First-principles data

| Compound | Space group | Case | Theory | Average outward displacement of the defect's nearest neighbors [Å] | Largest atomic shift in the host crystal [Å] |
|---|---|---|---|---|---|
| TlInTiF6 | Cm | neutral F-site vacancy (VF) (site 1 of 4), 36-atom cell | r²SCAN | 0.264 | 0.411 |